When lithium lead uranium bromide (Li2PbUBr8) (space group P-1) is calculated with hybrid DFT (HSE06), the calculated min. direct gap is 2.78 eV.

When amorphous Si46Te31S23 is calculated with r²SCAN+rVV10 (remark: a learned potential made the glass; this method failed its lab check; its conductivities tend to be low), the κ_AF at 300 K is 0.174 W m-1 K-1 and the thermal diffusivity α at 300 K is 0.142 mm²/s.

When holes in Ta2PdS6 (space group C2/m) is calculated with HSE06+SOC, the S at carrier concentration 1e+18 cm⁻³ and T = 600 K is 80 uV/K, the S at carrier concentration 1e+19 cm⁻³ and T = 600 K is 236 uV/K, the S at carrier concentration 1e+20 cm⁻³ and T = 600 K is 166 uV/K and the S at carrier concentration 1e+21 cm⁻³ and T = 600 K is 23 uV/K.

We ran DFT (r2SCAN) on PdAuZn intermetallic (space group Cm) and found that its orbital-resolved DOS at E_F for Pd 4d (eV⁻¹ per Pd atom) is 0.14, its orbital-resolved DOS at E_F for Au 5d (eV⁻¹ per Au atom) is 0.058 and its orbital-resolved DOS at E_F for Zn 3d (eV⁻¹ per Zn atom) is 0.005.